CeCr$_{4}$Se$_{8}$ in No. 166; r2SCAN meta-GGA; E_above_hull: 44 meV/atom; cohesive energy: 3.97 eV atom⁻¹; density of states at the Fermi energy: 0.42 per eV per atom; band-structure Sommerfeld coefficient γ$_{band}$: 12.9 mJ/(mol K²); theoretical density: 5.31 g cm⁻³
Ag$_{2}$Te (silver(I) telluride) in No. 59; r2SCAN meta-GGA; E_above_hull: 15 meV/atom; cohesive energy: 2.76 eV atom⁻¹; density of states at the Fermi energy: 0.006 per eV per atom; band-structure Sommerfeld coefficient γ$_{band}$: 0.045 mJ/(mol K²); theoretical density: 7.78 g cm⁻³; formation energy E$_{f}$ calculated with spin–orbit coupling (SOC): -0.081 eV atom⁻¹ [experiment: Ag2Te (P21/c): cohesive energy 2.82 eV per atom (heats of formation); Ag2Te (hessite, P21/c): density 8.4 g/cm³ (calculated from X-ray cell); Ag2Te (monoclinic, P21/c): formation enthalpy -36 kJ/mol (298 K)]
LaMgSi$_{2}$ in No. 141; r2SCAN meta-GGA; vibrational contribution to the entropy at 50 K: 8.0 J/(mol K); vibrational contribution to the entropy at 100 K: 32.0 J/(mol K); vibrational contribution to the entropy at 200 K: 79.2 J/(mol K); vibrational contribution to the entropy at 298 K: 113.6 J/(mol K); vibrational contribution to the entropy at 600 K: 179.6 J/(mol K); vibrational contribution to the entropy at 1000 K: 229.6 J/(mol K)
Pa$_{2}$Se$_{4}$Cl in No. 46; r2SCAN+rVV10; E_above_hull: 39 meV/atom; cohesive energy: 5.34 eV atom⁻¹; density of states at the Fermi energy: 0.25 per eV per atom; band-structure Sommerfeld coefficient γ$_{band}$: 4.06 mJ/(mol K²); theoretical density: 6.89 g cm⁻³; formation energy E$_{f}$ calculated with spin–orbit coupling (SOC): -1.660 eV atom⁻¹
CaAgAs in No. 189; r2SCAN meta-GGA; C$_{v}$(50 K): 29.1 J/(mol K); C$_{v}$(100 K): 54.6 J/(mol K); C$_{v}$(200 K): 68.7 J/(mol K); C$_{v}$(298 K): 72.0 J/(mol K); C$_{v}$(600 K): 74.1 J/(mol K); C$_{v}$(1000 K): 74.7 J/(mol K)
La$_{2}$YMnS$_{5}$ in No. 36; r2SCAN meta-GGA; E_above_hull: 47 meV/atom; cohesive energy: 5.49 eV atom⁻¹; density of states at the Fermi energy: 0.28 per eV per atom; band-structure Sommerfeld coefficient γ$_{band}$: 5.85 mJ/(mol K²); theoretical density: 4.74 g cm⁻³
VAl$_{2}$Fe in No. 67; PBEsol+DMFT; coefficient of the T-linear term in the electronic heat capacity: 12.488 mJ/(mol K²)
Ti3CrIr12 in P4/mmm; r2SCAN meta-GGA; E_above_hull: 5 meV/atom; cohesive energy: 7.08 eV atom⁻¹; density of states at the Fermi energy: 0.61 per eV per atom; band-structure Sommerfeld coefficient γ$_{band}$: 22.9 mJ/(mol K²); theoretical density: 18.36 g cm⁻³; formation energy E$_{f}$ calculated with spin–orbit coupling (SOC): -0.643 eV atom⁻¹
HfSc3Co2 in Fmm2; PBEsol+DMFT; coefficient of the T-linear term in the electronic heat capacity: 21.312 mJ/(mol K²)
Zr$_{2}$Mn$_{2}$C$_{3}$ in No. 12; r2SCAN meta-GGA; E_above_hull: 156 meV/atom; cohesive energy: 6.26 eV atom⁻¹; density of states at the Fermi energy: 0.31 per eV per atom; band-structure Sommerfeld coefficient γ$_{band}$: 5.18 mJ/(mol K²); theoretical density: 6.48 g cm⁻³
W5Si3-type pentavanadium trisilicide (V5Si3); r2SCAN meta-GGA; C$_{v}$(50 K): 14.4 J/(mol K); C$_{v}$(100 K): 68.8 J/(mol K); C$_{v}$(200 K): 140.8 J/(mol K); C$_{v}$(298 K): 168.8 J/(mol K); C$_{v}$(600 K): 191.2 J/(mol K); C$_{v}$(1000 K): 196.8 J/(mol K) [experiment: heat capacity 171.12 J/(mol K) (298.15 K)]
Ba$_{3}$Nb$_{2}$S$_{7}$ in No. 139; r2SCAN, harmonic, at constant volume; lattice specific heat at 298 K in the harmonic approximation (r2SCAN): 277 J/(mol K)
SnGeSi2O8 in Immm; PET-OMAD-S (machine-learned potential); lowest zone-centre optic mode frequency (negative when imaginary): 129.1 1/cm; directionally averaged linear coefficient of thermal expansion (CTE) at 300 K: 5.037 10⁻⁶/K; heat-capacity-weighted average of the mode Grüneisen parameters at 300 K: 1.225; constant-pressure heat capacity (Cp) at 300 K: 199.6 J/(mol K); S(298.15 K): 152.9 J/(mol K)
Al$_{3}$BP$_{4}$ in No. 115; r2SCAN meta-GGA; lowest zone-centre optic mode frequency (negative when imaginary): 122.3 1/cm; directionally averaged linear coefficient of thermal expansion (CTE) at 300 K: 3.810 10⁻⁶/K; heat-capacity-weighted average of the mode Grüneisen parameters at 300 K: 0.644; constant-pressure heat capacity (Cp) at 300 K: 157.52 J/(mol K); S(298.15 K): 146.16 J/(mol K)
Sn$_{6}$SeS$_{5}$ in No. 12; r2SCAN+rVV10; E_above_hull: 86 meV/atom; cohesive energy: 3.67 eV atom⁻¹; density of states at the Fermi energy: 0.002 per eV per atom; band-structure Sommerfeld coefficient γ$_{band}$: 0.06 mJ/(mol K²); theoretical density: 5.37 g cm⁻³; formation energy E$_{f}$ calculated with spin–orbit coupling (SOC): -0.418 eV atom⁻¹
Nb$_{2}$V$_{3}$Si in No. 194; r2SCAN meta-GGA; E_above_hull: 30 meV/atom; cohesive energy: 5.62 eV atom⁻¹; density of states at the Fermi energy: 0.82 per eV per atom; band-structure Sommerfeld coefficient γ$_{band}$: 11.58 mJ/(mol K²); theoretical density: 6.93 g cm⁻³
La12CuIn3 in P4/mmm; r2SCAN meta-GGA; E_above_hull: 63 meV/atom; cohesive energy: 3.89 eV atom⁻¹; density of states at the Fermi energy: 1.16 per eV per atom; band-structure Sommerfeld coefficient γ$_{band}$: 44.0 mJ/(mol K²); theoretical density: 6.75 g cm⁻³
MgMnF$_{6}$ in No. 148; r2SCAN+U; C$_{v}$(50 K): 21.6 J/(mol K); C$_{v}$(100 K): 64.8 J/(mol K); C$_{v}$(200 K): 125.6 J/(mol K); C$_{v}$(298 K): 156.0 J/(mol K); C$_{v}$(600 K): 186.4 J/(mol K); C$_{v}$(1000 K): 194.4 J/(mol K)
Ni$_{2}$Pd in No. 10; PBEsol+DMFT; coefficient of the T-linear term in the electronic heat capacity: 74.55 mJ/(mol K²)
Cu$_{2}$HgSnTeSe$_{3}$ in No. 8; r2SCAN+rVV10; C$_{v}$(50 K): 88.0 J/(mol K); C$_{v}$(100 K): 149.6 J/(mol K); C$_{v}$(200 K): 184.0 J/(mol K); C$_{v}$(298 K): 192.0 J/(mol K); C$_{v}$(600 K): 197.6 J/(mol K); C$_{v}$(1000 K): 199.2 J/(mol K)
ordered SrIn$_{0.5}$Ga$_{0.5}$ in No. 123; r2SCAN meta-GGA; E_above_hull: 68 meV/atom; cohesive energy: 2.67 eV atom⁻¹; density of states at the Fermi energy: 0.31 per eV per atom; band-structure Sommerfeld coefficient γ$_{band}$: 1.46 mJ/(mol K²); theoretical density: 4.74 g cm⁻³
ZnGa$_{2}$Sn$_{2}$ in No. 127; r2SCAN meta-GGA; E_above_hull: 185 meV/atom; cohesive energy: 2.55 eV atom⁻¹; density of states at the Fermi energy: 0.41 per eV per atom; band-structure Sommerfeld coefficient γ$_{band}$: 4.80 mJ/(mol K²); theoretical density: 6.50 g cm⁻³; formation energy E$_{f}$ calculated with spin–orbit coupling (SOC): 0.186 eV atom⁻¹
AgInS$_{2}$ (AIS) in No. 156; r2SCAN+rVV10; E_above_hull: 112 meV/atom; cohesive energy: 3.43 eV atom⁻¹; density of states at the Fermi energy: 0.14 per eV per atom; band-structure Sommerfeld coefficient γ$_{band}$: 1.28 mJ/(mol K²); theoretical density: 4.87 g cm⁻³ [experiment: AgInS2 (chalcopyrite, I-42d): density 5 g/cm³ (X-ray)]
La$_{2}$Ru$_{2}$Cu in No. 71; r2SCAN meta-GGA; E_above_hull: 54 meV/atom; cohesive energy: 5.02 eV atom⁻¹; density of states at the Fermi energy: 0.55 per eV per atom; band-structure Sommerfeld coefficient γ$_{band}$: 6.45 mJ/(mol K²); theoretical density: 8.61 g cm⁻³